Calculated properties

- ScPd$_{2}$Ga/CdS(0001) interface: r2SCAN with HSE06 band edges (remark: this method failed its lab check) electron barrier height 0.22 eV, hole barrier height 1.94 eV
- β-Ta$_{2}$N(0001) contact to cubic InSb(111)A: r2SCAN+rVV10 with HSE06 band edges (remark: this method failed a lab check: a barrier's change between two metals on one substrate) electron barrier height 0.04 eV
- fcc Ni(100) contact to TiO$_{2}$(112) (I4$_{1}$/amd): r2SCAN+rVV10 with HSE06 band edges (remark: this method failed a lab check: a barrier's change between two metals on one substrate) electron barrier height 0.25 eV, hole barrier height 3.35 eV; vs expt.: Ni on TiO2 (rutile): Schottky barrier for electrons = 1.1 eV (film, 298 K, effective barrier, thermally grown oxide on Ti, current-voltage)
- P63/mmc Hf(10-10) on I4/mmm La2O2Te(102): r2SCAN+rVV10 with HSE06 band edges (remark: this method failed a lab check: a barrier's change between two metals on one substrate) electron barrier height 0.74 eV, hole barrier height 1.88 eV
- amorphous Lu$_{2}$Si$_{2}$O$_{7}$/4H-SiC: r2SCAN with hybrid band edges (remark: a learned potential made the glass; this method failed a lab check: barrier for electrons) E$_{c}$(insulator) - E$_{c}$(semiconductor) 1.589 eV
- Fm-3m Ag(110) on Cmcm CaPtO3(110): r2SCAN+rVV10 with HSE06 band edges (remark: this method failed a lab check: a barrier's change between two metals on one substrate) electron barrier height 2.17 eV, hole barrier height 0.938 eV
- body-centered cubic Na(100) contact to wurtzite-derived Mg$_{2}$PN$_{3}$(100): r2SCAN+rVV10 with HSE06 band edges (remark: this method failed a lab check: a barrier's change between two metals on one substrate) electron barrier height 2.88 eV, hole barrier height 2.27 eV
- WSi$_{2}$/GaAs(001) interface: r2SCAN with HSE06 band edges (remark: this method failed a lab check: a barrier's change between two contacts on one III–V crystal; this method failed a lab check: a barrier's change between two nitrides or other such compounds on Si or Ge) electron barrier height 0.64 eV, hole barrier height 0.59 eV; vs expt.: WSi2 on GaAs: Schottky barrier for electrons = 0.7 eV (sputtered WSi2 under Ti-Pt-Au, ideality 1.4)